Calculated properties

Q: What does r2SCAN give for rhombohedral Ba2ThP2N6 in R-3m?
A: The P–N nearest-neighbor distance is 1.58 angstrom, the Th–N nearest-neighbor distance is 2.40 angstrom and the Ba–N nearest-neighbor distance is 3.02 angstrom.